Calculated properties

Nb<sub>4</sub>Co<sub>3</sub>IrPb<sub>4</sub> in #215 by SevenNet-0 (machine-learned potential) => unit cell volume (Z = 1) 231.2 Å³
BaIn4Si3 in P4/mmm by LDA => unit cell volume 194.3 Å³, number of formula units Z 1
Ba<sub>31</sub>O<sub>30</sub>(OH)Br in #1 by PBE0 => unit cell volume 1371 Å³, number of atoms in the cell 64, volume per atom 21.42 Å³
RhAuCd<sub>4</sub> in #97 by PBEsol => unit cell volume (12 atoms) 236.2 Å³
GeSiO<sub>4</sub> in #44 by PBEsol => unit cell volume 418.1 Å³, number of formula units Z 8, volume per atom 8.711 Å³
Sr2AlFeO6 in Fm-3m by LDA (remark: not the ground state) => unit cell volume (40 atoms) 412.9 Å³
barytocalcite BaCa(CO<sub>3</sub>)<sub>2</sub> by r2SCAN => unit cell volume (20 atoms) 266.8 Å³
BaMgTa2N4 in I-4m2 by PET-OMat-S (machine-learned potential) => unit cell volume 219.2 Å³, number of formula units Z 2
NiCoGe in #194 by SevenNet-l3i5 (machine-learned potential) => unit cell volume (Z = 2) 70.25 Å³, volume per atom 11.71 Å³
LiCu<sub>6</sub>In in #187 by HSE06 => unit cell volume (Z = 1) 107.5 Å³, volume per atom 13.43 Å³
In<sub>4</sub>AuAs<sub>5</sub> in #44 by HSE06 => unit cell volume (Z = 2) 551.9 Å³
ZrTa<sub>7</sub>Co<sub>2</sub>Ni<sub>2</sub> in #35 by EAM (force field) => unit cell volume (Z = 2) 380.6 Å³
YSi2NbO8 in I-4 by LDA => unit cell volume (24 atoms) 232.4 Å³, volume per atom 9.684 Å³
BaCu<sub>3</sub>Se<sub>3</sub> in #223 by r2SCAN => unit cell volume (14 atoms) 311.4 Å³
NbPt3 in Pm-3m by r2SCAN => unit cell volume 62.74 Å³, number of formula units Z 1
rock-salt HfN in Fm-3m by PBE => unit cell volume 93.21 Å³, number of formula units Z 4
Bi<sub>2</sub>SbTe<sub>5</sub> in #12 by r2SCAN+rVV10 => unit cell volume (64 atoms) 2196 Å³
half-Heusler TiPtSn in #216 by PET-OMat-S (machine-learned potential) => unit cell volume (Z = 4) 241.9 Å³
SbTe4 in C2/m by rev-vdW-DF2 => unit cell volume (20 atoms) 647.6 Å³, volume per atom 32.38 Å³
AlNbP<sub>2</sub>Cl<sub>2</sub> in #10 by PBE => unit cell volume 116.5 Å³, number of formula units Z 1, volume per atom 19.41 Å³
Zr5FeAu2 in P4mm by r2SCAN => unit cell volume 159.8 Å³, number of formula units Z 1, volume per atom 19.98 Å³
Fe<sub>4</sub>NiInGa in #8 by PBEsol => unit cell volume 175.0 Å³, number of atoms in the cell 14
phenakite-type Li<sub>2</sub>BeF<sub>4</sub> by HSE06 => unit cell volume (hexagonal axes, Z = 18) 1370 Å³, volume per atom 10.87 Å³
Sr<sub>3</sub>Ga in #123 by PBEsol => unit cell volume 157.5 Å³, number of formula units Z 1
LiPd<sub>2</sub>In in #225 by rMS-RPBEl => unit cell volume 249.5 Å³, number of atoms in the cell 16
Li<sub>2</sub>TaOsO<sub>6</sub> in #146 by MACE-MPA-0 (machine-learned potential) => unit cell volume (hexagonal axes) 320.1 Å³, number of atoms in the cell 30
Sc5GaSb2 in I4/mcm by r2SCAN => unit cell volume (Z = 4) 704.6 Å³, volume per atom 22.02 Å³
NbTaAl<sub>6</sub> in #65 by r2SCAN => unit cell volume 250.6 Å³, number of formula units Z 2, volume per atom 15.66 Å³
CaCO<sub>3</sub> in #63 by r2SCAN => unit cell volume (20 atoms) 252.8 Å³
Ge<sub>2</sub>SeI<sub>2</sub> in #8 by r2SCAN+rVV10 => unit cell volume (10 atoms) 298.5 Å³
Mg<sub>3</sub>BN<sub>3</sub> in #123 by HSE06 => unit cell volume (7 atoms) 74.37 Å³
HfNb<sub>4</sub> in #12 by PBEsol => unit cell volume 182.1 Å³, number of formula units Z 2